First-principles data

phonons alone in PBEsol, at 300 K, with spin-orbit coupling predicts that NbRe in Pm-3m, cubic has a resistivity due to phonon scattering at 300 K, calculated with spin-orbit interaction of 4.70 μΩ-cm and an electron λ_mfp (300 K, with SOC) of 37.6 nm.

phonons alone in PBEsol, at 300 K, with spin-orbit coupling gives NiPtInSb in P3m1, trigonal a resistivity due to phonon scattering at 300 K, calculated with spin-orbit interaction of 8.73 μΩ-cm and an electron λ_mfp (300 K, with SOC) of 12.2 nm.